Calculated properties

We ran mBEEF on V₂O (P3̄m1) and found that its volume is 10.4 Å³ per atom. We ran r2SCAN meta-GGA on the (101) surface of Y2Ni2Sn (Immm) (ending in Y over 2 Ni) and found that its work function is 2.62 eV. When Cu₂GeTe₄ (I4̄2m) is calculated with r2SCAN+rVV10, the field gradient Vzz (Cu) is -0.04 ×10²¹ V/m², the field gradient Vzz (Ge) is 0.17 ×10²¹ V/m², the field gradient's asymmetry (Ge) is 0.00, the quadrupole coupling size (Ge) is 0.802 MHz, the highest NQR line (Ge) is 0.134 MHz and the field gradient Vzz (Te) is 37.8 ×10²¹ V/m². When a neutral Al interstitial in Mg14CuAl (P-6m2) (48-atom cell, from the pure elements) is calculated with r2SCAN+D3(BJ) (remark: doubtful: it includes the strain energy of another functional's geometry), the defect formation energy is 0.29 eV. We ran DFT (PBEsol) on In₂Au₄SbAs (I4/mmm) and found that its volume is 21.5 Å³ per atom. When CuInSiS₄ (I4̄) is calculated with r2SCAN meta-GGA, the rms displacement at 298 K (Cu, c) is 0.126 Å, the rms displacement at 298 K (Cu, perpendicular to c) is 0.128 Å, the rms displacement at 298 K (In, c) is 0.113 Å, the rms displacement at 298 K (In, perpendicular to c) is 0.100 Å, the rms displacement at 298 K (Si, c) is 0.089 Å and the rms displacement at 298 K (Si, perpendicular to c) is 0.095 Å. We ran r2SCAN+D4 on HgC₄H₁₀S₂ (C2/c) and found that its density is 2.94 g/cm³ and its energy above competing phases is 59 meV/atom. We ran r2SCAN meta-GGA on MgNb₂S₄ (Pnnm) and found that its mean phonon frequency (Mg) is 241 cm-1, its mean phonon frequency (Nb) is 221 cm-1 and its mean phonon frequency (S) is 299 cm-1.